Computed values

VRuCoPt [P-1] | optPBE-vdW | volume of the unit cell (4 atoms) 52.98 Å³
CdSnSb2 [I-42d] | r²SCAN | unit cell volume 557.0 Å³ | number of atoms in the cell 16
SnGeO4 [C2] | revPBE | cell volume V (24 atoms) 481.1 Å³
manganese disulfide [Pnnm] | r2SCAN+rVV10 | unit cell volume 111.0 Å³ | number of atoms in the cell 6